Computed values

According to r2SCAN+rVV10 with HSE06 band edges, an As substitutional on Ge in GeSiS3 [P2_1/c] has a no-phonon line energy for hole trapping by the defect in charge state 0 of 1.57 eV, a Franck–Condon relaxation energy on hole trapping by the 0 charge state of 1.33 eV, a mean phonon energy ħω for hole capture at q = 0 of 17 meV, a HR factor S, lower limit (h⁺ capture, charge state 0) of 79.4 and a classical activation barrier to radiationless hole capture at a centre of charge 0 of 0.01 eV.
According to r2SCAN+rVV10 with HSE06 band edges, a Br substitutional on Se in BaB2Se4 [Cccm] (8l site at (0.25, 0.89, 0)) has a no-phonon line energy for hole trapping by the defect in charge state 0 of 1.99 eV, a Franck–Condon relaxation energy on hole trapping by the 0 charge state of 0.33 eV, a mean phonon energy ħω for hole capture at q = 0 of 49 meV, a HR factor S, lower limit (h⁺ capture, charge state 0) of 6.8, a classical activation barrier to radiationless hole capture at a centre of charge 0 of 2.05 eV and an emission peak energy for radiative hole capture in charge state 0 of 1.66 eV.
According to r2SCAN+rVV10 with HSE06 band edges, a Te self-interstitial in Be2MgTe3 [Cc] has a no-phonon line energy for hole trapping by the defect in charge state -1 of 2.01 eV, a Franck–Condon relaxation energy on hole trapping by the -1 charge state of 0.40 eV, an emission peak energy for radiative hole capture in charge state -1 of 1.61 eV and a photoluminescence linewidth at 300 K for recombination of a valence-band hole with the defect in charge state -1 of 0.36 eV.
At the r2SCAN with HSE06 band edges level, a Ti substitutional on Nb in Nb2O14S3 [Pna2_1] (Wyckoff position 4a (0.12, 0.62, 0.05)) shows an E_ZPL (electron capture, initial charge 0) of 3.19 eV, a structural relaxation energy after a defect of charge 0 captures an electron of 1.80 eV, a mean phonon energy ħω for electron capture at q = 0 of 85 meV, a lower bound on the electron–phonon coupling strength (Huang–Rhys S) for electron capture at defect charge 0 of 21.1, a classical ΔEb for nonradiative electron capture at charge 0 of 0.27 eV and a photoluminescence peak energy for radiative recombination of a conduction-band electron with the defect in charge state 0 of 1.39 eV.